Simulation summary

We ran DFT-r2SCAN on cubic SrInSn4 [F-43m, no. 216] and found that its wavelength (dip in reflectance) is 500 nm and its reflectance (dip in reflectance) is 72 %.
When C6H6CdCl2N4 [P21/c] is calculated with r2SCAN+rVV10, the bulk over shear modulus is 3.37, the longitudinal sound speed is 3.39 km/s, the transverse sound speed is 1.56 km/s, the mean sound speed is 1.76 km/s, the Debye temperature is 230 K and the minimum lattice thermal conductivity is 0.70 W/(m K).